Computed values

Calculations on tetragonal Mn3FeRh2 (P4/mmm, #123) with LDA yield a net spin moment of 2.13 μB/atom.
Calculations on tetragonal Lu4PuN5 (I4/mmm, #139) with r2SCAN yield a net spin moment of 0.00 μB/atom.